## TiSi2(021) [Cmcm]/pyrochlore La2Zr2O7(110) junction
r2SCAN+rVV10 results
remark: this method failed a lab check: work of separation
work of separation: 0.867 J/m²

## Na(110) deposited on N-terminated Ta2N(−12−11)
r2SCAN+rVV10 results
work of separation: 1.07 J/m²
work of adhesion (at most twice the metal's surface energy): 0.53 J/m²
contact angle: 0 degrees
spacing: 1.73 Å

## trigonal Ag2F(10-10)/rhombohedral InF3(01-12) junction
r2SCAN+rVV10 results
remark: this method failed a lab check: work of separation
work of separation: 0.931 J/m²

## trigonal BaMg2P2(10-11)/tetragonal Ca4As2O(101) junction
r2SCAN+rVV10 results
work of separation: 1.12 J/m²
shortest distance across: 2.64 Å
interface dipole: -0.0210 eV

## C15 NdMg2(100)/SnSe(010) [Cmcm] junction
r2SCAN+rVV10 results
remark: this method failed a lab check: work of separation
work of separation: 1.27 J/m²

## cubic GeTe(100)/cubic BaZrO3(100) junction, fit 3
r2SCAN+rVV10 results
work of separation: 0.656 J/m²
shortest distance across: 1.80 Å
interface dipole: 2.04 eV

## hexagonal TaB2(0001)/InSe(0001) [P-6m2] junction
r2SCAN+rVV10 results
remark: this method failed a lab check: work of separation
work of separation: 1.86 J/m²

## tetragonal PtS(101)/monoclinic TaON(100) junction
r2SCAN+rVV10 results
work of separation: 0.840 J/m²
shortest distance across: 2.02 Å
interface dipole: 0.359 eV